| Crystal | Space group | Method | Valence spin splitting [meV] | Valence spin splitting coefficient α [eV Å] | Conduction spin splitting [meV] | Conduction spin splitting coefficient α [eV Å] |
|---|---|---|---|---|---|---|
| C₁₀H₂F₄O₂S | #2 | r2SCAN with spin–orbit coupling | 0.00 | 0.00 | 0.00 | 0.00 |